First-principles data

crystal, symmetry, theory, result
tetragonal CsLiCl2, "P4/nmm, #129", r2SCAN+rVV10, volume of the unit cell 221.3 Å³; number of formula units Z 2
NaCl-type lanthanum antimonide, -, revPBE, unit cell volume 287.5 Å³; number of atoms in the cell 8; volume per atom 35.93 Å³
trigonal InAlPSb, "P3m1, #156", PET-OMat-S (machine-learned potential), unit cell volume (12 atoms) 336.0 Å³
tetragonal KLaHfO4, "P-421m, #113", r²SCAN, cell volume V (Z = 4) 443.2 Å³; volume per atom 15.83 Å³
cubic Al2Ru, "Fm-3m, #225", PET-OMat-S (machine-learned potential), unit cell volume 201.4 Å³; number of formula units Z 4
Pb4CdS4Se, R3m, DFT-LDA, unit cell volume (hexagonal axes) 729.4 Å³; number of formula units Z 3
orthorhombic Ge2N2O, "Cmc21, #36", PET-MAD-S 1.6 (machine-learned potential), cell volume V (Z = 4) 274.8 Å³
Bi2InS4I, C2/m, PET-MAD-S 1.6 (machine-learned potential), unit-cell volume 434.8 Å³; number of atoms in the cell 16; volume per atom 27.18 Å³
trigonal Cd2Be2SSe3, "P3m1, #156", SevenNet-0 (machine-learned potential), conventional cell volume (8 atoms) 179.5 Å³
Cs2Ag2GeS4, Fddd, r2SCAN+rVV10, conventional cell volume 2051 Å³; number of formula units Z 8
tetragonal VPd9In2, "P4/mmm, #123", r²SCAN, unit cell volume 185.6 Å³; number of atoms in the cell 12; volume per atom 15.47 Å³
NiAs-type rhodium monotelluride, -, GGA-PBEsol, conventional cell volume 77.94 Å³; number of atoms in the cell 4
tetragonal CsLi2BaCl5, "P4/mmm, #123", r2SCAN+rVV10, volume of the conventional unit cell 236.8 Å³; number of formula units Z 1
ZnAlAsO, Pca21, MACE-MPA-0+D3(BJ) (machine-learned potential), conventional cell volume (Z = 4) 261.2 Å³
monoclinic RuSTe, "Cm, #8", SevenNet-l3i5 (machine-learned potential), unit-cell volume 372.8 Å³; number of atoms in the cell 18; volume per atom 20.71 Å³
monoclinic Rb3InNp2S6, "C2/m, #12", r2SCAN+rVV10, cell volume (24 atoms) 664.1 Å³
cubic Fe9Co7, "Pm-3m, #221", r²SCAN, volume of the conventional unit cell 183.0 Å³; number of atoms in the cell 16
monoclinic Hg3SeS2, "C2, #5", r2SCAN+rVV10, cell volume V 295.6 Å³; number of formula units Z 2
tetragonal MgLa2O4, "I4/mmm, #139", r²SCAN, conventional cell volume 189.2 Å³; number of formula units Z 2
CuGaSe2, Cm, DFT-LDA, unit cell volume (Z = 2) 169.0 Å³
tetragonal K2PtH2, "I4/mmm, #139", r²SCAN, unit cell volume 203.9 Å³; number of atoms in the cell 10
tetragonal Fe2Pd3Cu, "P4/mmm, #123", HSE, unit cell volume 85.46 Å³; number of formula units Z 1; volume per atom 14.24 Å³
α-quartz germanium dioxide, -, rigid-ion Morse (force field), cell volume (Z = 3) 149.6 Å³
rock-salt barium sulfide, "Fm-3m, #225", PBEsol+D3, volume of the unit cell 251.5 Å³; number of atoms in the cell 8; volume per atom 31.44 Å³
V2GaC MAX phase, -, r²SCAN, cell volume (Z = 2) 94.64 Å³; volume per atom 11.83 Å³
monoclinic Rb2Li2SnO4, "C2/m, #12", MACE-MPA-0 (machine-learned potential), cell volume 258.6 Å³; number of formula units Z 2
tetragonal LaAg35, "P4/mmm, #123", r²SCAN, unit cell volume 642.2 Å³; number of atoms in the cell 36
trigonal Ti3Ta3Al2C4, "P3m1, #156", GGA-PBEsol, cell volume (Z = 1) 153.3 Å³
alpha-CdSO4, Pmn21, r2SCANh, unit cell volume (12 atoms) 146.0 Å³
tetragonal dimanganese boride, "I4/mcm, #140", r2SCAN+rVV10, cell volume V 102.1 Å³; number of atoms in the cell 12; volume per atom 8.507 Å³
tetragonal Sc2AuAl4Ge2, "I4/mmm, #139", GGA-PBEsol, conventional cell volume (18 atoms) 324.0 Å³
orthorhombic Ti3Sn, "Cmcm, #63", DFT-LDA, unit cell volume (16 atoms) 268.0 Å³